| compound | symmetry | theory | result |
|---|---|---|---|
| triclinic Ge1 Mg4 N8 Si2 Sn1 | P1 | DFT (LDA) | unit cell volume 185.1 Å³; number of formula units Z 1; volume per atom 11.57 Å³ |
| HfZrTi2Fe4Ir4Ga4 | I-42m | hybrid DFT (HSE06) | unit cell volume 444.9 Å³; number of formula units Z 2 |